Simulation summary

When orthorhombic Zr2Rh3Pt3 [Pmmm] is calculated with r²SCAN, the interband ε_2 at 0.5 eV is 19, the interband ε_2 at 0.75 eV is 33, the interband ε_2 at 1 eV is 29, the interband ε_2 at 1.25 eV is 24, the interband ε_2 at 1.5 eV is 21 and the interband ε_2 at 2 eV is 23. We ran r²SCAN on orthorhombic Sc6RuPt5 [Cmmm] and found that its interband ε_2 at 0.5 eV is 60, its interband ε_2 at 0.75 eV is 25, its interband ε_2 at 1 eV is 14, its interband ε_2 at 1.25 eV is 9.4, its interband ε_2 at 1.5 eV is 8.5 and its interband ε_2 at 2 eV is 8.3. When rhombohedral CaPdAu2 [R-3m] is calculated with r²SCAN, the interband ε_2 at 3 eV is 8.6 and the interband ε_2 at 5 eV is 4.6. When orthorhombic CaIrZnGa [Amm2] is calculated with r²SCAN, the interband ε_2 at 3 eV is 10 and the interband ε_2 at 5 eV is 4.2. We ran r²SCAN on tetragonal Fe4Pt5Al [P4/mmm] and found that its interband ε_2 at 0.5 eV is 38, its interband ε_2 at 0.75 eV is 24, its interband ε_2 at 1 eV is 24, its interband ε_2 at 1.25 eV is 22, its interband ε_2 at 1.5 eV is 24 and its interband ε_2 at 2 eV is 25. We ran r²SCAN on orthorhombic BaAuZn [Immm] and found that its interband ε_2 at 3 eV is 3.7 and its interband ε_2 at 5 eV is 5.0. We ran r²SCAN on tetragonal HfTi2Bi [P4/mmm] and found that its interband ε_2 at 3 eV is 18 and its interband ε_2 at 5 eV is 10. When TaRhSi [Pnma] is calculated with r²SCAN, the interband ε_2 at 3 eV is 17 and the interband ε_2 at 5 eV is 9.3.